When carbon in Fd-3m (-0.8% uniaxial strain along [001]) is calculated with RPBE (remark: without LO-TO splitting), the highest zone-center phonon frequency is 1292 cm⁻¹. In experiments on unstrained C (diamond, Fd-3m), the highest zone-centre phonon is 1331 cm⁻¹ (Raman).

When Al2NP in R3m is calculated with PBE (remark: without LO-TO splitting), the highest zone-center phonon frequency is 629 cm⁻¹.